Computed values

compound, symmetry, system, functional, remark, result, experimental value
zirconium iron silicide ZrFe2Si2, "I4/mmm, no. 139", (116) surface plane, r2SCAN meta-GGA, -, surface energy 1.98 J/m2, -
Nb2O5(100) (C2/c)/Mg2PN3(100) (Cmc21) interface, -, -, r2SCAN+rVV10, -, work of separation 2.33 J/m²; shortest distance across 2.00 Å; interface dipole 2.51 eV, -
intermetallic Zr9In2Sn, "P4/mmm, no. 123", -, r2SCAN meta-GGA, -, unscreened plasma energy of free electrons 3.38 eV; least unscreened plasma energy over polarisations 3.23 eV; lowest plasmon 15.77 eV; plasmonic quality −ε1/ε2 at 633 nm 0.15; sunlight absorbed by an opaque piece 38 %; daylight through a 10 nm film 22 %, -
B2 YbRu, -, -, HSE06 hybrid DFT, -, theoretical band gap 0.00 eV, -
sodium cerium cadmium chloride NaCeCdCl6, "P-31c, no. 163", -, r2SCAN+U, -, energy above hull 43 meV/atom; density 3.20 g/cm³, -
LaCu2(10-11) (P6/mmm)/In(101) (I4/mmm) interface, -, -, r2SCAN+rVV10, -, work of separation 1.90 J/m²; shortest distance across 2.59 Å; contact potential -0.90 eV, -
GaGeO3, "P-31m, no. 162", -, r2SCAN meta-GGA, -, lattice thermal conductivity along a at 300 K by the Boltzmann equation in r2SCAN 30.10 W/(m K); lattice thermal conductivity along b at 300 K by the Boltzmann equation in r2SCAN 30.10 W/(m K); lattice thermal conductivity along c at 300 K by the Boltzmann equation in r2SCAN 20.20 W/(m K); free path beyond which half of the heat is carried at 300 K by the Boltzmann equation in r2SCAN 186.1 nm; mean lattice thermal conductivity with one isotope of each element at 300 K by the Boltzmann equation in r2SCAN 27.34 W/(m K); share of the heat-carrying phonons' scattering that is by four-phonon collisions at 300 K by the Boltzmann equation in r2SCAN 2.8 %, -
bismuth telluride Bi2Te3, "R3m, no. 160", -, r2SCAN+rVV10, -, electron density of states mass 0.14 m_e; effective density of conduction states at 300 K 1.3e+18 per cm³; distance to the next conduction band 0.63 eV; hole mass 0.27 m_e; hole density of states mass 0.25 m_e; effective density of valence states at 300 K 3.1e+18 per cm³, Bi2Te3 (R-3m): hole mass = 0.2 m_e (300 K)
Ca2MgGeN, P4/mmm, -, r2SCAN meta-GGA, -, field gradient Vzz (Ca) -6.37 ×10²¹ V/m²; field gradient's asymmetry (Ca) 0.08; quadrupole coupling size (Ca) 6.29 MHz; highest NQR line (Ca) 1.35 MHz; field gradient Vzz (Mg) -6.33 ×10²¹ V/m²; field gradient's asymmetry (Mg) 0.00, -
Sb2Te(0001) (P-3m1)/Cd2GeAs4(100) (Pnma) interface, -, -, r2SCAN+rVV10, this method failed a lab check: work of separation, work of separation 0.47 J/m², -
intermetallic LiScNiPb, "F-43m, no. 216", -, r2SCAN meta-GGA, -, mean electron mass 0.95 m_e, -
intermetallic Co3Ir, "Imm2, no. 44", recoil-free γ-ray resonance absorption by iridium-193, r2SCAN meta-GGA, -, isomer shift against Ir metal (Ir) 1.02 mm/s, -
Re3Se4Te2, "P-3m1, no. 164", -, rVV10, -, volume 23.3 Å³/atom, -
barium lead titanium oxide Ba2PbTiO6, "Cm, no. 8", -, "an optimally tuned hybrid (PBE-based, with a spin-orbit correction)", -, "theoretical excess of the least direct gap over the band gap, by the optimally tuned hybrid 0.00 eV", -
Sr3AlSb3, Cmce, -, HSE06 + SOC, -, undoped Seebeck coefficient (600 K) -52 μV/K; undoped Seebeck coefficient (900 K) -37 μV/K, -
manganese scandium oxide MnScO3, "P21/c, no. 14", at T = 300 K, r2SCAN+U, -, lattice thermal conductivity (a) 3.0 W/(m K); lattice thermal conductivity (b) 3.0 W/(m K); lattice thermal conductivity (c) 2.8 W/(m K), -